N6WZr3 [Cmc21, #36] by r²SCAN => switching barrier upper bound 545 meV/atom, polar well depth upper bound 167 meV/atom, ideal switching field upper bound 288 MV/cm, non-polar reference's energy above the crystal 167 meV/atom
BiO6Sr2V [Cmc21, #36] by r²SCAN => switching barrier upper bound 142 meV/atom, polar well depth upper bound 142 meV/atom, ideal switching field upper bound 566 MV/cm, non-polar reference's energy above the crystal 142 meV/atom
K2O19Si8Zn2 [C2, #5] by r²SCAN => switching barrier upper bound 589 meV/atom, ideal switching field upper bound 168 MV/cm, non-polar reference's energy above the crystal 589 meV/atom